Calculated properties

Q: What does r2SCAN with HSE06 band edges give for a P atom occupying a Si lattice site in Ru3Al2Si3 [No. 2] (site 2i at 0.46 0.58 0.65, in the growth that favours it most) (remark: further charges may be stable)?
A: The formation energy with the Fermi level at midgap is 1.04 eV.